[r2SCAN with HSE06 band edges] apatite-type Ba5V3O12F, Cl_O defect, site 12i at 0.09 0.35 0.58 (remark: further charges may be stable): number of unpaired electrons in the +1 charge state = 0.00, number of unpaired electrons in the 0 charge state = 1
[r2SCAN with HSE06 band edges] Y4Zr3O12 (space group P-1), Zr_Y defect, site 2i at 0.39 0.7 0.87 (remark: further charges may be stable): number of unpaired electrons in the +1 charge state = 0.00, number of unpaired electrons in the 0 charge state = 1, number of unpaired electrons in the -2 charge state = 1, number of unpaired electrons in the -3 charge state = 0.00
[r2SCAN with HSE06 band edges] SrSnSi3O9 (space group P-6c2), La_Sr defect (remark: further charges may be stable): number of unpaired electrons in the +1 charge state = 0.00, number of unpaired electrons in the 0 charge state = 1
[r2SCAN with HSE06 band edges] SrY2Si3O10 (space group P-1), Y_Sr defect: number of unpaired electrons in the +1 charge state = 0.00, number of unpaired electrons in the 0 charge state = 1, number of unpaired electrons in the -1 charge state = 0.00, number of unpaired electrons in the -2 charge state = 1, number of unpaired electrons in the -3 charge state = 0.00
[r2SCAN with HSE06 band edges] thortveitite-type indium disilicate, V_In defect: number of unpaired electrons in the -2 charge state = 1, number of unpaired electrons in the -3 charge state = 0.00
[r2SCAN with HSE06 band edges] BeSiAsP (space group Cc), Nb on Si's site: number of unpaired electrons in the +1 charge state = 0.00, number of unpaired electrons in the 0 charge state = 1, number of unpaired electrons in the -1 charge state = 2
[r2SCAN+rVV10 with HSE06 band edges] C12H18Br4 (space group Cc), S_Br defect, site 4a at 0.29 0.46 0.64: number of unpaired electrons in the +1 charge state = 0.00, number of unpaired electrons in the 0 charge state = 1, number of unpaired electrons in the -1 charge state = 0.00
[r2SCAN with HSE06 band edges] MgZn2(AsO4)2 (space group P21/c), Al_Zn defect: number of unpaired electrons in the +1 charge state = 0.00, number of unpaired electrons in the 0 charge state = 1, number of unpaired electrons in the -1 charge state = 0.00
[r2SCAN with HSE06 band edges] AgMoO2(PO4) (space group P21/c), C_O defect, site 4e at 0.04 0.16 0.76: number of unpaired electrons in the +4 charge state = 0.00, number of unpaired electrons in the +3 charge state = 1, number of unpaired electrons in the +2 charge state = 0.00, number of unpaired electrons in the +1 charge state = 1, number of unpaired electrons in the 0 charge state = 0.00
[r2SCAN+rVV10 with HSE06 band edges] CsNb4Br11 (space group Pmma), S_Br defect, site 4j at 0.09 0.5 0.22: number of unpaired electrons in the +1 charge state = 0.00, number of unpaired electrons in the 0 charge state = 1
[r2SCAN+rVV10 with HSE06 band edges] InGa3As4 (space group P-43m), As vacancy: number of unpaired electrons in the +1 charge state = 0.00, number of unpaired electrons in the 0 charge state = 1, number of unpaired electrons in the -1 charge state = 0.00, number of unpaired electrons in the -2 charge state = 1
[r2SCAN with HSE06 band edges] Mg3ZnO4 (space group Pmmm), Li_Zn defect (remark: further charges may be stable): number of unpaired electrons in the 0 charge state = 1, number of unpaired electrons in the -1 charge state = 0.00
[r2SCAN with HSE06 band edges] pyrite-type ruthenium disulfide, V_Ru defect: number of unpaired electrons in the 0 charge state = 0.00, number of unpaired electrons in the -1 charge state = 1, number of unpaired electrons in the -2 charge state = 0.00
[r2SCAN with HSE06 band edges] rutile titanium dioxide, Mg_i defect (remark: further charges may be stable): number of unpaired electrons in the +2 charge state = 0.00, number of unpaired electrons in the +1 charge state = 1
[r2SCAN with HSE06 band edges] AuAsOS (space group P21), Se_As defect, site 2a at 0.45 0.39 0.7: number of unpaired electrons in the +1 charge state = 0.00, number of unpaired electrons in the 0 charge state = 1, number of unpaired electrons in the -1 charge state = 0.00
[r2SCAN with HSE06 band edges] cubic yttrium oxide, O_i defect: number of unpaired electrons in the +1 charge state = 1, number of unpaired electrons in the 0 charge state = 0.00, number of unpaired electrons in the -2 charge state = 0.00